{"formula": "SrZnOSe", "sg": "#186", "case": "n-type conduction", "xc": "HSE06 with spin–orbit coupling", "maximum power factor divided by relaxation time at 900 K with a Seebeck coefficient magnitude of at least 100 μV/K [×10¹⁰ W/(m K² s)]": 11}
{"formula": "Ba₃(BO₃)₂ (barium orthoborate)", "sg": "#167", "case": "n-type conduction", "xc": "r2SCAN with spin–orbit coupling", "peak thermoelectric power factor per relaxation time at 300 K [×10¹⁰ W/(m K² s)]": 20, "peak thermoelectric power factor per relaxation time at 600 K [×10¹⁰ W/(m K² s)]": 39, "peak thermoelectric power factor per relaxation time at 900 K [×10¹⁰ W/(m K² s)]": 49}
{"formula": "Ba₂AlTaO₆ (barium aluminum tantalate)", "sg": "#225", "case": "hole-type charge carriers", "xc": "HSE06 with spin–orbit coupling", "peak thermoelectric power factor per relaxation time at 300 K [×10¹⁰ W/(m K² s)]": 36, "peak thermoelectric power factor per relaxation time at 600 K [×10¹⁰ W/(m K² s)]": 71, "peak thermoelectric power factor per relaxation time at 900 K [×10¹⁰ W/(m K² s)]": 89}
{"formula": "Zn₈Se₇S", "sg": "#216", "case": "hole-type charge carriers", "xc": "HSE06 with spin–orbit coupling", "peak thermoelectric power factor per relaxation time at 300 K [×10¹⁰ W/(m K² s)]": 7.2, "peak thermoelectric power factor per relaxation time at 600 K [×10¹⁰ W/(m K² s)]": 24, "peak thermoelectric power factor per relaxation time at 900 K [×10¹⁰ W/(m K² s)]": 42}
{"formula": "SrZnSi", "sg": "P63/mmc", "case": "holes", "xc": "HSE06 with spin–orbit coupling", "peak thermoelectric power factor per relaxation time at 300 K [×10¹⁰ W/(m K² s)]": 2.4, "peak thermoelectric power factor per relaxation time at 600 K [×10¹⁰ W/(m K² s)]": 7.3, "peak thermoelectric power factor per relaxation time at 900 K [×10¹⁰ W/(m K² s)]": 16}
{"formula": "BiSb₃Te₆", "sg": "#166", "case": "n-type conduction", "xc": "r2SCAN with spin–orbit coupling", "remark": "The undoped crystal's own electrons and holes change the coefficient by 10 μV/K or more up to 10¹⁹ per cm³ at 300 K, up to 10¹⁹ at 600 K and up to 10²⁰ at 900 K, and the second set's often at heavier doping and lower temperature too. Those values, of which some even have their sign reversed, hang on the gap, and on giving electrons and holes the same relaxation time. r2SCAN usually makes a gap too narrow. HSE06 gives these bands a gap of 0.14 eV", "maximum power factor divided by relaxation time at 300 K with a Seebeck coefficient magnitude of at least 100 μV/K [×10¹⁰ W/(m K² s)]": 6.3, "maximum power factor divided by relaxation time at 600 K with a Seebeck coefficient magnitude of at least 100 μV/K [×10¹⁰ W/(m K² s)]": 10, "maximum power factor divided by relaxation time at 900 K with a Seebeck coefficient magnitude of at least 100 μV/K [×10¹⁰ W/(m K² s)]": 16}
{"formula": "HoAgPb", "sg": "P63mc", "case": "electrons", "xc": "r2SCAN with spin–orbit coupling", "remark": "The undoped crystal's own electrons and holes change the coefficient by 10 μV/K or more up to 10²¹ per cm³ at 300 K, up to 10²¹ at 600 K and up to 10²¹ at 900 K, and the second set's often at heavier doping and lower temperature too. Those values hang on the overlap, and on giving electrons and holes the same relaxation time. r2SCAN can close a real gap", "peak thermoelectric power factor per relaxation time at 300 K [×10¹⁰ W/(m K² s)]": 2.0, "peak thermoelectric power factor per relaxation time at 600 K [×10¹⁰ W/(m K² s)]": 7.9, "peak thermoelectric power factor per relaxation time at 900 K [×10¹⁰ W/(m K² s)]": 15}
{"formula": "NbVO5", "sg": "Pnma", "case": "electrons", "xc": "r2SCAN with spin–orbit coupling", "peak thermoelectric power factor per relaxation time at 300 K [×10¹⁰ W/(m K² s)]": 6.7, "peak thermoelectric power factor per relaxation time at 600 K [×10¹⁰ W/(m K² s)]": 17, "peak thermoelectric power factor per relaxation time at 900 K [×10¹⁰ W/(m K² s)]": 29}